DFT results

Formula  Symmetry  Case  Theory  Remark  Result  observed
CuTi$_4$  #87  -  PBEsol  doubtful: the cell is unstable against strain in DFT  elastic tensor component C$_{11}$ 88.57 GPa; elastic tensor component C$_{12}$ 176.4 GPa; elastic tensor component C$_{13}$ 102.4 GPa; elastic tensor component C$_{33}$ 184.3 GPa; elastic tensor component C$_{44}$ 55.66 GPa  -
LaN$_2$O$_2$SiY  #156  -  SevenNet-0 (machine-learned potential)  -  elastic tensor component C$_{11}$ 129.1 GPa; elastic tensor component C$_{12}$ 70.70 GPa; elastic tensor component C$_{13}$ 65.24 GPa; elastic tensor component C$_{33}$ 199.8 GPa; elastic tensor component C$_{44}$ -17.64 GPa  -
CoCuSrZn  #160  -  r2SCAN  doubtful: the cell is unstable against strain in DFT  elastic tensor component C$_{11}$ 65.01 GPa; elastic tensor component C$_{12}$ 129.2 GPa; elastic tensor component C$_{13}$ 14.05 GPa; elastic tensor component C$_{33}$ 88.71 GPa; elastic tensor component C$_{44}$ -13.29 GPa  -
D03 Fe$_3$Ga  #225  -  vdW-DF2  from a calculation that gave no moduli  elastic tensor component C$_{11}$ 104 GPa; elastic tensor component C$_{12}$ 132 GPa; elastic tensor component C$_{13}$ 132 GPa; elastic tensor component C$_{33}$ 104 GPa; elastic tensor component C$_{44}$ 91.1 GPa; elastic tensor component C$_{66}$ 91.1 GPa  -
alpha-Sb$_2$Te$_3$  -  -  revPBE  it relaxed far from the starting structure; from a calculation that gave no moduli  elastic tensor component C$_{11}$ 40.9 GPa; elastic tensor component C$_{12}$ 9.1 GPa; elastic tensor component C$_{13}$ 0.0 GPa; elastic tensor component C$_{33}$ 0.2 GPa; elastic tensor component C$_{44}$ 0.0 GPa; elastic tensor component C$_{66}$ 15.9 GPa  -
CsMnBr3  P63/mmc  -  B3LYP  from a calculation that gave no moduli  elastic tensor component C$_{11}$ 17.0 GPa; elastic tensor component C$_{12}$ 6.4 GPa; elastic tensor component C$_{13}$ 3.3 GPa; elastic tensor component C$_{33}$ 32.6 GPa; elastic tensor component C$_{44}$ -0.2 GPa; elastic tensor component C$_{66}$ 5.3 GPa  C33 39.3 GPa (single crystal, 298 K, ultrasonic phase comparison), C44 2.9 GPa (single crystal, 298 K, ultrasonic phase comparison)
Al$_2$CN$_2$O$_2$  #194  -  PBEsol  doubtful: the cell is unstable against strain in DFT  elastic tensor component C$_{11}$ 275.0 GPa; elastic tensor component C$_{12}$ 132.6 GPa; elastic tensor component C$_{13}$ 18.89 GPa; elastic tensor component C$_{33}$ 28.93 GPa; elastic tensor component C$_{44}$ -5.73 GPa  -
Mg$_2$O$_8$Sb$_2$Sr  #147  at the lattice parameters of SrMg$_2$P$_2$O$_8$  MACE-MPA-0 (machine-learned potential)  -  elastic tensor component C$_{11}$ -25.07 GPa; elastic tensor component C$_{12}$ 339.2 GPa; elastic tensor component C$_{13}$ 155.9 GPa; elastic tensor component C$_{33}$ 190.6 GPa; elastic tensor component C$_{44}$ -170.2 GPa  -